Formula; Space group; Functional; Result
Ir2Y3; R-3; r2SCAN; unit cell volume (hexagonal axes, Z = 9) 1054 Å³
Rh2BaF12; P-1; rVV10; "volume of the unit cell 206.7 Å³; number of formula units Z 1"
half-Heusler CoZrAs; -; PET-OMat-S (machine-learned potential); "unit cell volume (12 atoms) 198.8 Å³; volume per atom 16.57 Å³"
AgRh3; Cmmm; PET-OMAD-S (machine-learned potential); volume of the unit cell (8 atoms) 113.2 Å³
ZnSrSbH; P3m1; LDA; "conventional cell volume 78.78 Å³; number of atoms in the cell 4"
Ca2SSe; I-42d; AM05; "volume of the unit cell 521.5 Å³; number of formula units Z 4"
NiNaPO4; Fdd2; r²SCAN+U; "volume of the unit cell 605.9 Å³; number of formula units Z 8; volume per atom 10.82 Å³"
Ba3SiO5; I4/mcm; PBEsol; "volume of the unit cell 584.6 Å³; number of atoms in the cell 36"